Simulation summary

- Zr-Ta-Cr compound Zr₂Ta₃Cr [R3̄m], +2.4% uniaxial strain along [1-100]: rVV10 calculated E_g 0.0 eV
- BaMo₃Te₃ (barium molybdenum telluride), (0001) film, about 11 Å thick: HISS calculated E_g 0.0 eV
- Lu₂ZnPtO₆ (lutetium zinc platinum oxide) [C2/m], on the lattice of La2ZnPtO6: MS2 calculated E_g 1.8 eV
- BeCd4SeTe4 [Imm2]: PBEsol calculated E_g 0.8 eV
- In₂TeSe₄ [C2/m]: TASK calculated E_g 1.5 eV
- InAl3As4 [Pmm2], on the lattice of InAl3P4: HSE06 calculated E_g 1.8 eV
- NbTeI [R3m]: HSE06 calculated E_g 1.0 eV
- Ti₄Si₃O [Cmmm]: HSE06 calculated E_g 0.0 eV
- beta-digallium triselenide: evGW0 calculated E_g 2.6 eV [measured: band gap = 2.04 eV (β, 77 K, indirect, electroabsorption)]
- Cs2BeGeSe4 [Fddd]: HSE06 calculated E_g 2.9 eV
- Ba₃SrTaNbO₉ [P3m1], +1% biaxial strain in the (0001) plane: HSE06 calculated E_g 4.6 eV
- FrTlBr₂ (francium thallium bromide) [R3̄m]: HSE06 calculated E_g 3.9 eV
- Zn2Ge2SbAs3 [C2]: HSE06 calculated E_g 0.7 eV
- ZnTe [P3m1]: AK13 calculated E_g 2.3 eV [measured: ZnTe (cubic, F-43m): band gap = 2.26 eV (300 K)]
- SrH₂S₄ [P2₁/c]: rev-vdW-DF2 calculated E_g 1.4 eV
- AuInSnTe₄ (gold indium tin telluride) [I4̄]: HSE06 calculated E_g 0.9 eV